Simulation summary

According to PET-OMat-S (machine-learned potential), tetragonal VLaO4 has a unit-cell volume (Z = 4) of 374.5 Å³ and a volume per atom of 15.61 Å³. According to MACE-MPA-0 (machine-learned potential), orthorhombic Hg4PbTe5 in Imm2, no. 44 has a unit cell volume of 790.5 Å³ and a number of atoms in the cell of 20. According to MACE-MPA-0 (machine-learned potential), rhombohedral NiPdF6 in R-3, no. 148 has a unit cell volume (hexagonal axes) of 308.1 Å³ and a number of atoms in the cell of 24. At the hybrid DFT (HSE06) level, trigonal BiSn2Au6Ni3 in P3m1, no. 156 shows a unit cell volume (12 atoms) of 219.4 Å³.